Crystal & Symmetry & System & Method & Remark & Result \\
\hline
GaReSi & P4/nmm & electrons as charge carriers & HSE06 + spin-orbit coupling & - & Seebeck coefficient at 900 K (doping 1e+18 per cm³) -61 μV/K; Seebeck coefficient at 900 K (doping 1e+19 per cm³) -419 μV/K; Seebeck coefficient at 900 K (doping 1e+20 per cm³) -301 μV/K; Seebeck coefficient at 900 K (doping 1e+21 per cm³) -130 μV/K \\
CuAgS & Cmcm & electrons as charge carriers & HSE06 + spin-orbit coupling & - & Seebeck coefficient at 900 K (doping 1e+18 per cm³) -656 μV/K; Seebeck coefficient at 900 K (doping 1e+19 per cm³) -482 μV/K; Seebeck coefficient at 900 K (doping 1e+20 per cm³) -294 μV/K; Seebeck coefficient at 900 K (doping 1e+21 per cm³) -124 μV/K \\
CuGeIrS4 & Imma & holes & r2SCAN + spin-orbit coupling & The undoped crystal's own electrons and holes change the coefficient by 10 μV/K or more up to 10¹⁹ per cm³ at 900 K, and the second set's often at heavier doping and lower temperature too. Those values, of which some even have their sign reversed, hang on the gap, and on giving electrons and holes the same relaxation time. r2SCAN usually makes a gap too narrow. HSE06 gives these bands a gap of 1.37 eV & Seebeck coefficient at 900 K (doping 1e+18 per cm³) -36 μV/K; Seebeck coefficient at 900 K (doping 1e+19 per cm³) 500 μV/K; Seebeck coefficient at 900 K (doping 1e+20 per cm³) 363 μV/K; Seebeck coefficient at 900 K (doping 1e+21 per cm³) 182 μV/K \\
ZrSc3Ag3S8 & R-3m & p-type transport & r2SCAN + spin-orbit coupling & - & Seebeck coefficient at 900 K (doping 1e+18 per cm³) 744 μV/K; Seebeck coefficient at 900 K (doping 1e+19 per cm³) 549 μV/K; Seebeck coefficient at 900 K (doping 1e+20 per cm³) 351 μV/K; Seebeck coefficient at 900 K (doping 1e+21 per cm³) 156 μV/K \\
orthorhombic CeSrO3 & - & electrons as charge carriers & r2SCAN + spin-orbit coupling & The electrons are so heavy that they may hop rather than move in bands, which the calculation assumes & Seebeck coefficient at 900 K (doping 1e+18 per cm³) -1003 μV/K; Seebeck coefficient at 900 K (doping 1e+19 per cm³) -806 μV/K; Seebeck coefficient at 900 K (doping 1e+20 per cm³) -608 μV/K; Seebeck coefficient at 900 K (doping 1e+21 per cm³) -411 μV/K \\
antifluorite Rb2Te & - & electrons as charge carriers & HSE06 + spin-orbit coupling & - & Seebeck coefficient at 900 K (doping 1e+18 per cm³) -487 μV/K; Seebeck coefficient at 900 K (doping 1e+19 per cm³) -292 μV/K; Seebeck coefficient at 900 K (doping 1e+20 per cm³) -120 μV/K \\
Al2CaO4-II & - & p-type transport & r2SCAN + spin-orbit coupling & The holes are so heavy that they may hop rather than move in bands, which the calculation assumes & Seebeck coefficient at 900 K (doping 1e+18 per cm³) 880 μV/K; Seebeck coefficient at 900 K (doping 1e+19 per cm³) 682 μV/K; Seebeck coefficient at 900 K (doping 1e+20 per cm³) 483 μV/K; Seebeck coefficient at 900 K (doping 1e+21 per cm³) 287 μV/K \\
Sr2AgSbO6 & P21/c & electrons & HSE06 + spin-orbit coupling & - & Seebeck coefficient at 900 K (doping 1e+18 per cm³) -819 μV/K; Seebeck coefficient at 900 K (doping 1e+19 per cm³) -620 μV/K; Seebeck coefficient at 900 K (doping 1e+20 per cm³) -421 μV/K; Seebeck coefficient at 900 K (doping 1e+21 per cm³) -219 μV/K \\